DFT results

amorphous As28Ge26Se28Te18 was studied in r²SCAN with HSE06's shift (remark: a learned potential made the glass), where its refractive index at 1550 nm equals 3.404. a-Se-Si-Te (11 at.% Si and 8 at.% Te, balance Se) was studied in r²SCAN with HSE06's shift (remark: a learned potential made the glass), where its refractive index at 1550 nm equals 2.599. a-Se-Sn (7 at.% Sn, balance Se) was studied in r²SCAN with HSE06's shift (remark: a learned potential made the glass), where its refractive index at 1550 nm equals 2.696. Within r²SCAN with HSE06's shift, a-Te-As-Ge-Ga (13 at.% As, 12 at.% Ge and 10 at.% Ga, balance Te) (remark: a learned potential made the glass) is found to have a refractive index at 1550 nm of 4.096. amorphous Ge23Sb11Se53S13 was studied in r²SCAN with HSE06's shift (remark: a learned potential made the glass), where its refractive index at 1550 nm equals 2.511.